DFT results

trigonal FeZr6Si2 (P31m, no. 157), point defect v_Si^0, supercell size: 27 atoms, reference: pure elements by optPBE-vdW (remark: doubtful: it includes the strain energy of another functional's geometry) -> formation energy 3.34 eV
tetragonal GaCo3Sc4 (P4/mmm, no. 123), point defect v_Co^0 (site 1 of 2), supercell size: 32 atoms, reference: pure elements by DFT (PBEsol) -> formation energy 1.08 eV
orthorhombic CdCu2SiSe4 (Pmn21, no. 31), point defect v_Cu^0, Cu-rich conditions by r2SCAN meta-GGA -> formation energy 0.10 eV
monoclinic Mo2Se3Te (Pm, no. 6), point defect v_Mo^0 (next to 2 Mo, 5 Se and 1 Te), supercell size: 24 atoms, reference: pure elements by HSE06+D3(BJ) (remark: doubtful: it includes the strain energy of another functional's geometry) -> formation energy 3.27 eV
B3 magnesium selenide, point defect v_Mg^0, Mg-rich conditions by r2SCAN+rVV10 -> formation energy 5.90 eV
NiSbAs (Pmn21), neutral Ni-on-As antisite, 24-atom cell, from the pure elements by HSE06 hybrid DFT (remark: doubtful: it includes the strain energy of another functional's geometry) -> formation energy 1.64 eV
trigonal Sc3Sb2S (P-3m1, no. 164), point defect v_Sb^0, supercell size: 24 atoms, reference: pure elements by HSE06 hybrid DFT (remark: doubtful: it includes the strain energy of another functional's geometry) -> formation energy 3.14 eV
Rb2OsF6 (P-3m1), neutral Rb vacancy, 27-atom cell, from the pure elements by r2SCAN+rVV10 (remark: doubtful: the cell's symmetry or starting geometry may have kept it from a lower structure) -> formation energy 3.45 eV
HfVS2Se2, neutral Se vacancy in a sheet, 36-atom cell, from the pure elements by DFT (PBEsol) -> formation energy 0.86 eV
A15 Nb3Pt (Pm-3n), neutral Pt vacancy, Pt-rich by r2SCAN meta-GGA -> formation energy 4.84 eV
rhombohedral Sn4As3 (R-3m, no. 166), point defect v_Sn^0, 6c position, (x, y, z) = (0, 0, 0.29), tin-rich environment by r2SCAN+rVV10 -> formation energy 0.72 eV
tetragonal MoBaO3 (P4/mmm, no. 123), point defect v_Ba^0, Ba-rich conditions by r2SCAN+U (remark: Another defect let the crystal relax to a form that is 19 meV per atom lower, so the crystal is unstable at 0 K, and these numbers are for the undistorted form) -> formation energy 6.05 eV
Ba3Ga4O9 (P-1), neutral O vacancy, O-rich by r2SCAN meta-GGA -> formation energy 4.25 eV
tetragonal Al2AuZr (P4/mmm, no. 123), point defect Al_Au^0, supercell size: 32 atoms, reference: pure elements by r2SCAN meta-GGA -> formation energy -0.12 eV
FeB-type NiY, point defect v_Y^0, Y-rich conditions by r2SCAN meta-GGA (remark: ends as Ni on Y's site beside a vacancy of Ni) -> formation energy 2.98 eV
tetragonal Nb2Ti2BaO6 (P4/mmm, no. 123), point defect O_i^0, supercell size: 33 atoms, reference: pure elements by r2SCAN+D3(BJ)-ATM -> formation energy -3.86 eV
tetragonal NiPt6Cr (P4/mmm, no. 123), point defect v_Cr^0, supercell size: 32 atoms, reference: pure elements by DFT (PBEsol) (remark: doubtful: the cell isn't fully relaxed) -> formation energy 1.67 eV
PdNi2Ge4 (R-3m), neutral Ge vacancy (10-fold site), 28-atom cell, from the pure elements by HSE06 hybrid DFT (remark: doubtful: it includes the strain energy of another functional's geometry) -> formation energy 1.11 eV
cubic NiRhZrMg (F-43m, no. 216), point defect Rh_Zr^0, supercell size: 32 atoms, reference: pure elements by r2SCAN meta-GGA -> formation energy 1.61 eV
In3Se4, neutral In vacancy (6-fold site) in a sheet, 28-atom cell, In-rich by HSE06 hybrid DFT (remark: doubtful: it includes the strain energy of another functional's geometry) -> formation energy 0.46 eV
cubic tin(II) telluride, point defect v_Te^0, Te-rich conditions by r2SCAN+rVV10 -> formation energy 2.08 eV
tetragonal HfGeTe (P4/nmm, no. 129), point defect v_Hf^0, Hf-rich conditions by r2SCAN meta-GGA -> formation energy 3.62 eV
tetragonal CuTiSb (I4/mmm, no. 139), point defect Cu_i^0, supercell size: 30 atoms, reference: pure elements by HSE06 hybrid DFT (remark: doubtful: it includes the strain energy of another functional's geometry) -> formation energy 1.45 eV
tetragonal Bi3Ca4Ba2F2 (I4/mmm, no. 139), point defect v_Bi^0 (9-fold site), supercell size: 33 atoms, reference: pure elements by r2SCAN meta-GGA -> formation energy 4.18 eV